When hcp copper is calculated with MS2, the unit-cell volume (2 atoms) is 22.69 Å³.

When Al₃ZnSr₃ (C2/m) is calculated with r²SCAN, the unit cell volume is 819.8 Å³ and the number of atoms in the cell is 28.

When Bi₅In₂Ga₃ (I4̄m2) is calculated with GGA-PBEsol, the unit cell volume is 683.4 Å³, the number of formula units Z is 2 and the volume per atom is 34.17 Å³.

We ran r²SCAN on Ti₂HfMg₂CN₄ (R3̄m) and found that its cell volume (hexagonal axes) is 313.5 Å³ and its number of atoms in the cell is 30.

We ran r2SCAN+rVV10 on C6H4BO2Cl (C2/c) and found that its volume of the unit cell is 612.6 Å³, its number of atoms in the cell is 56 and its volume per atom is 10.94 Å³.

We ran GGA-PBEsol on GaMn₂AgSe₄ (I4̄2m) (remark: not the ground state) and found that its volume of the conventional unit cell (16 atoms) is 388.6 Å³.

We ran PET-OMat-S (machine-learned potential) on NbTaP₂ (Pmm2) and found that its unit cell volume is 64.29 Å³ and its number of formula units Z is 1.

When AgPd₅ (C2/m) is calculated with EAM (force field), the cell volume (12 atoms) is 180.1 Å³.

When PICl6 (P-421m) is calculated with rev-vdW-DF2, the volume of the conventional unit cell is 483.1 Å³ and the number of atoms in the cell is 16.

We ran PET-MAD-S 1.6+D3(BJ) (machine-learned potential) on BiSb₃SeTe₅ (Cm) and found that its cell volume V (Z = 2) is 648.1 Å³.

We ran GAM on AuAl (P4/nmm) (remark: doubtful: it relaxed to a cell whose proportions differ from the given one's by over 8%) and found that its unit cell volume is 66.72 Å³ and its number of atoms in the cell is 4.

When TiBrCl₂ (P1) is calculated with r2SCAN+D3(BJ)-ATM, the cell volume V is 201.7 Å³ and the number of formula units Z is 2.

We ran rev-vdW-DF2 on graphite (C) (P63/mmc) and found that its conventional cell volume is 34.75 Å³ and its number of atoms in the cell is 4.

We ran r²SCAN on AlCo₃ (I4/mmm) and found that its unit cell volume is 90.57 Å³ and its number of formula units Z is 2.

When hcp cadmium (P6₃/mmc) is calculated with GGA-PBE, the conventional cell volume is 45.31 Å³ and the number of atoms in the cell is 2.

When Mo2PtPd3 (Pmm2) is calculated with optB88-vdW, the cell volume is 91.17 Å³, the number of formula units Z is 1 and the volume per atom is 15.19 Å³.

We ran r²SCAN on ordered Si₀.₂₅Ge₀.₇₅ (I4̄2d) and found that its unit-cell volume (16 atoms) is 352.8 Å³.

We ran GGA-PBEsol on Sc2SiS (R-3m) and found that its volume of the unit cell (hexagonal axes, 12 atoms) is 220.2 Å³ and its volume per atom is 18.35 Å³.

When InMg₂PN₄ (Pmn2₁) is calculated with r²SCAN, the unit cell volume is 190.6 Å³ and the number of formula units Z is 2.

When HfSiC2 (P-4m2) is calculated with r²SCAN, the volume of the unit cell is 52.25 Å³ and the number of atoms in the cell is 4.

When HfTa3V8 (P3m1) is calculated with r²SCAN, the unit-cell volume (Z = 1) is 182.2 Å³.

When Ru₃Ni₁₇La₄ (P6̄2m) is calculated with r²SCAN, the unit-cell volume (Z = 1) is 351.4 Å³.

We ran HISS on ordered CaSn₀.₅Si₀.₅As₂ (I4̄) and found that its unit cell volume (16 atoms) is 429.1 Å³.

We ran r²SCAN on ordered Mg₀.₅Zn₀.₅O (P3m1) and found that its unit cell volume is 47.29 Å³ and its number of atoms in the cell is 4.